formula, space group, method, result
Rh6MgSiP3, P-6m2, r2SCAN meta-GGA, formation energy per atom -0.85 eV atom⁻¹
ZnHg2Cs2Te4, Ibam, HSE06 hybrid DFT, calculated E_gap 1.89 eV